SrAs (P$\bar{6}$2m)
functional: r2SCAN+rVV10 and r2SCAN
Fröhlich polaron constant α of conduction electrons: 0.723
stabilisation energy of the electron polaron: 17 meV
electron polaron effective mass: 0.26 mₑ
Fröhlich coupling constant α for holes: 0.956
stabilisation energy of the hole polaron: 22 meV
hole polaron effective mass: 0.70 mₑ

amorphous Hf$_{0.6}$Zr$_{0.33}$Sr$_{0.07}$O$_x$
functional: r2SCAN+rVV10
remark: a learned potential made the glass
harmonic specific heat at 100 K: 0.134 kJ/(kg K)
harmonic specific heat at 150 K: 0.201 kJ/(kg K)
harmonic specific heat at 200 K: 0.254 kJ/(kg K)
harmonic specific heat at 250 K: 0.293 kJ/(kg K)
harmonic specific heat at 300 K: 0.321 kJ/(kg K)
harmonic specific heat at 400 K: 0.356 kJ/(kg K)

ScTiCo (P4/nmm)
functional: r²SCAN
average imaginary part of the interband relative permittivity (800–2500 nm): 24

Ag$_4$Cu$_3$F$_{10}$ (I4/mmm)
functional: r²SCAN
bulk modulus: 89 GPa

alpha-LiAlO$_2$ (R$\bar{3}$m)
functional: r²SCAN
bulk modulus: 160 GPa

Hf$_3$CoRu$_2$ (P4/mmm)
functional: r²SCAN
magnetic moment: 0.2 μB/atom

Ir$_2$PdGe (P2$_1$/m)
functional: r²SCAN
magnetic moment: 0.0 μB/atom

LaNbRu (P4/nmm)
functional: r²SCAN
La 5d orbital occupancy per atom: 2.2
band center ε_5d − E$_F$ of occupied La states: -1.70 eV
La 4f orbital occupancy per atom: 0.1
band center ε_4f − E$_F$ of occupied La states: -1.58 eV
Nb 4d orbital occupancy per atom: 4.1
band center ε_4d − E$_F$ of occupied Nb states: -2.38 eV

NaFeTiS$_3$ (P2$_1$/m)
functional: r²SCAN
splitting between the top valence band and the next same-spin band: 0.00 eV

rhombohedral YOF(0001)/TiO$_2$(110) (P4$_2$/mnm) heterojunction
functional: r2SCAN+rVV10 with HSE06 band edges
valence band offset of YOF with respect to TiO$_2$: -0.349 eV
conduction band offset of YOF with respect to TiO$_2$: 2.94 eV

cubic ZnS(110)/cubic CdSe(110) heterojunction
functional: r2SCAN+rVV10 with HSE06 band edges
valence band offset of ZnS with respect to CdSe: -0.54 eV
conduction band offset of ZnS with respect to CdSe: 1.48 eV

ordered Ba$_{0.5}$Sr$_{0.5}$Zn$_2$ (P6/mmm)
functional: WC
DOS within ~0.2 eV of E$_F$: 0.800 states/eV per atom

BiMgCoO$_5$ (P2$_1$/c)
functional: r2SCAN+U
E$_{hull}$: 121 meV/atom
ρ$_{calc}$: 5.84 g/cm^3
formation energy E$_f$ calculated with spin–orbit coupling (SOC): -1.436 eV atom⁻¹

Ta$_2$VS$_6$ (Cm)
functional: HSE
theoretical bandgap energy: 1.1 eV

Ba$_2$MgO$_2$I$_2$ (I4/mmm)
functional: r²SCAN
softest optical mode frequency at q = 0 (negative if unstable): 51.20 cm-1
ε$_∞$ (isotropic average): 3.841
n$_∞$ (orientational average): 1.960
optical birefringence (extraordinary minus ordinary): -0.001

AuTiF$_6$ (P$\bar{1}$)
functional: r2SCAN+U+rVV10
E$_{hull}$: 49 meV/atom
ρ$_{calc}$: 5.49 g/cm^3
formation energy E$_f$ calculated with spin–orbit coupling (SOC): -2.573 eV atom⁻¹

SiS$_2$ (P2$_1$/c), substitutional vanadium impurity at the silicon site, substitution level 1/12
functional: rVV10
total spin moment per cell: 1 μB
maximum spin magnetic moment on a single atom: 0.884 μB

Y$_2$SH$_4$ (R$\bar{3}$m)
functional: GGA-PBEsol
harmonic average of the effective mass of holes over crystal directions: 0.088 mₑ
Voigt–Reuss–Hill shear modulus: 66.22 GPa
modulus of elasticity (Hill average): 160.9 GPa
C$_{11}$: 208.6 GPa
C$_{12}$: 53.17 GPa

(11$\bar{2}$0) CdInAsS surface (R3m), CdInAsS-terminated, with CdInAsS beneath, from the bulk band edges
functional: HSE
surface IP: 5.5 eV

SrPbHf$_2$O$_6$ (Imm2)
functional: GGA-PBEsol
harmonic average of the effective mass of holes over crystal directions: 1.795 mₑ
Voigt–Reuss–Hill shear modulus: 80.59 GPa
modulus of elasticity (Hill average): 208.0 GPa
Poisson's ratio (Voigt–Reuss–Hill average): 0.290
longitudinal acoustic velocity (polycrystalline average): 5.473 km s⁻¹

SiGe (3.125% Ge)/SiGe (21.875% Ge) heterojunction on Si(001)
functional: HSE06 + SOC
conduction band offset of Si$_{0.78125}$Ge$_{0.21875}$ with respect to Si$_{0.96875}$Ge$_{0.03125}$: 0.056 eV
valence band offset of Si$_{0.96875}$Ge$_{0.03125}$ with respect to Si$_{0.78125}$Ge$_{0.21875}$: -0.198 eV
theoretical band gap of Si$_{0.96875}$Ge$_{0.03125}$: 1.097 eV
theoretical band gap of Si$_{0.78125}$Ge$_{0.21875}$: 0.956 eV

cubic ZrMo$_2$(111)/rhombohedral Bi$_2$Se$_3$(0001)
functional: r2SCAN+rVV10
remark: this method failed a lab check: work of separation
work of separation: 2.66 J/m²

CuZnAuO$_4$ (Imma)
functional: r²SCAN
E$_{hull}$: 98 meV/atom
cohesive energy E$_c$: 3.55 eV atom⁻¹
ρ$_{calc}$: 7.17 g/cm^3
formation energy E$_f$ calculated with spin–orbit coupling (SOC): -0.686 eV atom⁻¹

Ag4HgGe2S7 (Cc), Cu substituting for Ag (site 2 of 4), 1 in 8
functional: r2SCAN+rVV10
substitution energy: -0.3 eV

CdSn$_4$Se$_5$ (I4/m), (001) in-plane biaxial strain of -0.75%
functional: LDA
theoretical bandgap energy: 0.0 eV

Mg$_3$Hf$_2$ZrN$_6$ (C2/m), temperature: 600 K
functional: r²SCAN
cubic anharmonic force as a percentage of the harmonic force at classical thermal displacements: 16
four-phonon scattering as a percentage of all scattering of heat-carrying phonons: 12
tunnelling contribution as a percentage of thermal conductivity: 11

BiSbTe$_3$ (Pmn2$_1$)
functional: vdW-DF3-opt2
theoretical bandgap energy: 0.4 eV

AgCuIn$_2$Te$_4$ (I$\bar{4}$2m), (001) in-plane biaxial strain of +2%
functional: GGA-PBEsol
volume per atom: 32 Å^3/atom

AuAsOS (P2$_1$), O$_{S}$ center, Wyckoff 2a (0.22, 0.2, 0.81), at the chemical potential limit that most favors the defect
functional: r2SCAN with HSE06 band edges
defect formation energy ΔH$_D$,q (q = 0, E$_F$ = E$_V$): 1.11 eV
defect formation energy ΔH$_D$,q (q = -1, E$_F$ = E$_V$): 4.07 eV
defect formation energy ΔH$_D$,q (q = -2, E$_F$ = E$_V$): 5.37 eV

CsCl-type PrHg(111)/rhombohedral Cs$_2$O(0001)
functional: r2SCAN+rVV10
remark: this method failed a lab check: work of separation
work of separation: 0.362 J/m²

LiIn$_2$PaTe$_4$ (P2/m)
functional: HSE
theoretical bandgap energy: 0.5 eV

Sr$_2$ScAlO$_5$ (Ima2), CB electrons
functional: HSE06 + SOC
thermoelectric power (TEP) at 300 K with doping of 1e+18 per cubic centimetre: -407 μV K⁻¹
thermoelectric power (TEP) at 300 K with doping of 1e+19 per cubic centimetre: -216 μV K⁻¹
thermoelectric power (TEP) at 300 K with doping of 1e+20 per cubic centimetre: -72 μV K⁻¹